r2SCAN+rVV10 run on palladium tetrafluoride (PdF4) (space group Fdd2) finished: bulk elastic modulus = 47 GPa
r²SCAN run on Ti6ZnSn (space group Pm-3) finished: bulk elastic modulus = 112 GPa
r2SCAN+rVV10 run on PbBiCuO2Se (space group P4/nmm) finished: bulk elastic modulus = 52 GPa
r²SCAN run on BaAuIn3 (space group I4mm) finished: bulk elastic modulus = 52 GPa
r2SCAN+rVV10 run on Al4SbAs3 (space group P-43m) finished: bulk elastic modulus = 71 GPa
r2SCAN+rVV10 run on InIrF6 (space group C2/m) finished: bulk elastic modulus = 54 GPa
r²SCAN run on Ti6C2ON3 (space group C2/m) finished: bulk elastic modulus = 267 GPa
r²SCAN run on UNi2B2C (space group I4/mmm) finished: bulk elastic modulus = 198 GPa
r²SCAN run on YRu4P3 (space group P4/mmm) finished: bulk elastic modulus = 186 GPa
r²SCAN run on SrS4O13 (space group C2/c) finished: bulk elastic modulus = 27 GPa
r2SCAN+rVV10 run on Hf2TeS6 (space group C2/m) finished: bulk elastic modulus = 35 GPa
r²SCAN run on Ca2RuH6 (space group Fm-3m) finished: bulk elastic modulus = 61 GPa